First-principles data

tetragonal ZrCoGe2 in P4/nmm by r2SCAN meta-GGA -> volume 16.1 Å³ per atom
Nb5W2 in I4/mmm, neutral Nb vacancy (site 1 of 3), 35-atom cell, W-rich by r2SCAN+SOC (remark: doubtful: it includes the strain energy of another functional's geometry) -> defect formation energy 2.99 eV
GaGeTe(0001) with a Ba4Ta2O9(0001) overlayer by r2SCAN+rVV10 -> work of separation 0.19 J/m², shortest distance across 3.55 Å, interface dipole -0.51 eV
tetragonal FeGeAsO in P4/nmm by r2SCAN+rVV10 -> field gradient Vzz (Fe) 1.38 ×10²¹ V/m², field gradient's asymmetry (Fe) 0.06, field gradient Vzz (Ge) -3.38 ×10²¹ V/m², field gradient's asymmetry (Ge) 0.04, quadrupole coupling size (Ge) 16.0 MHz, highest NQR line (Ge) 2.67 MHz